Calculated properties

## Si₂CGe [P3m1]
PET-OMAD-S (machine-learned potential) results
unit cell volume (Z = 3): 179.6 Å³

## Rb₂NaAmI₆ [R-3m]
r2SCAN+rVV10 results
unit cell volume (hexagonal axes, Z = 3): 1355 Å³
volume per atom: 45.17 Å³

## LuGaSn2 [P4/nmm]
HISS results
unit cell volume (Z = 2): 182.5 Å³

## SiSe [Cmc2₁]
r2SCAN+rVV10 results
unit cell volume: 195.2 Å³
number of formula units Z: 4

## NH₄F-I
r2SCAN+rVV10 results
unit cell volume: 120.5 Å³
number of formula units Z: 2

## BaSnF₆ [Fm-3m]
LDA results
unit cell volume (32 atoms): 725.9 Å³

## MgMnGe [P4/nmm]
r2SCAN+rVV10 results
unit cell volume: 104.2 Å³
number of atoms in the cell: 6

## NaLaTi2O6 [Fm-3m]
r2SCAN results
unit cell volume (40 atoms): 465.4 Å³

## Fe3Ni4Ir [C2/m]
r2SCAN results
unit cell volume (Z = 2): 185.6 Å³
volume per atom: 11.60 Å³

## HfTiGe₂O₈ [I-4]
LDA results
unit cell volume (24 atoms): 231.0 Å³

## Al₃InGa₆P₁₀ [P1]
r2SCAN results
unit cell volume (20 atoms): 416.6 Å³

## Si₂C₃ [I-4m2]
PBEsol results
unit cell volume (20 atoms): 187.8 Å³